monoclinic Mg4VO5 [C2/m], bands: r2scan, kelvin: 600 by r2SCAN+DMFT on the frontier bands at 600 K -> instantaneous local moment along one axis by DMFT on the frontier bands 2.99 μB
M-type LuTaO4 [C2/c], +1% biaxial strain in the (001) plane by HSE06+BSE (remark: doubtful) -> binding energy of the lowest direct exciton 0.871 eV, energy of the lowest bright exciton 5.417 eV, refractive index at 589 nm with excitons 2.181
triclinic Bi6MgNb3O18 [P1], (100) surface, top layer O, then Bi, O and NbO2, from the bulk band edges by HSE06 -> surface electron affinity 6.24 eV
monoclinic Li4Mn3Cr(PO4)4 [Pm] by r2SCAN+U -> site moments (Cr) -3.16 μB
tetragonal Ca2Pd4AlGe3 [P-4m2] by r2SCAN -> plasma frequency 4.96 eV, rms Fermi velocity 6.00 ×10⁵ m/s, resistivity times mean free path 12.4 ×10⁻¹⁶ Ω m², lowest plasma frequency 3.79 eV, highest plasma frequency 5.45 eV, resistivity times mean free path along best axis 10.0 ×10⁻¹⁶ Ω m²
L12 MnNi3 [Pm-3m], +1.6% (001) biaxial strain by MEAM (force field) (remark: without LO-TO splitting) -> top optical phonon 317 cm⁻¹
monoclinic AgMgInSe3 [Cm] by HSE06 + SOC -> undoped Seebeck coefficient (900 K) -422 μV/K
orthorhombic CsBi2CuSe4 [Cmc21], (001) surface by r2SCAN+rVV10 -> surface energy 0.37 J/m²